formula; symmetry; system; method; remark; thermopower at 300 K for a doping level of 1e+18 cm⁻³ [μV/K]; thermopower at 300 K for a doping level of 1e+19 cm⁻³ [μV/K]; thermopower at 300 K for a doping level of 1e+20 cm⁻³ [μV/K]; thermopower at 300 K for a doping level of 1e+21 cm⁻³ [μV/K]
MoSBr; F-43m; n-type carriers; HSE06+SOC; -; -549; -352; -167; -45
Bi2Sr2O5; Pnma; holes in the valence band; HSE06+SOC; -; 622; 424; 227; 71
half-Heusler SnPtTi; F-43m; n-type carriers; r²SCAN+SOC; The undoped crystal's own electrons and holes change the coefficient by 10 μV/K or more up to 10¹⁸ per cm³ at 600 K and up to 10¹⁹ at 900 K, and the second set's often at heavier doping and lower temperature too. Those values hang on the gap, and on giving electrons and holes the same relaxation time; -616; -420; -242; -108
Ir2Ba3H12; P-3m1; n-type carriers; r²SCAN+SOC; -; -644; -447; -259; -91